First-principles data

DFT-LDA predicts that ordered K0.5Li0.5NbS3 [No. 146] has a hole effective mass (harmonic mean over directions) of 0.607 m_e. r²SCAN+rVV10 gives a hexagonal ZnS(10-10) [4H polytype]/orthorhombic Sb2Se3(100) stack a work of separation of 0.28 J m-2, a shortest interatomic distance across the interface of 2.51 Å and an interface dipole of 0.72 eV.